Q: What does r2SCAN+U+rVV10 give for C12H22Cl2CoN2O12 (P-1)?
A: The effective density of states in the valence band at 300 K is 8.7e+20 per cm³, the VB1–VB2 splitting in the spin channel of the VBM is 0.01 eV and the energy distance to the opposite-spin VBM is 0.15 eV.

Task: estimate the r2SCAN+rVV10 result for Sb3AsS6 (P21/m).
Answer: elastic stiffness constant C11 35.0 GPa, elastic stiffness constant C12 21.8 GPa, elastic stiffness constant C13 21.1 GPa, elastic stiffness constant C22 90.6 GPa, elastic stiffness constant C23 14.4 GPa and elastic stiffness constant C33 25.5 GPa

Q: What does HSE give for ZnGa2GeN4 (I-42m)?
A: The total magnetic moment per atom is 0.0 μB/atom.

Q: What does r²SCAN give for Th2Ni17-type Y2Ni17?
A: The Y 4d partial density of states at the Fermi level per eV per Y atom is 0.22 and the Ni 3d partial density of states at the Fermi level per eV per Ni atom is 0.98.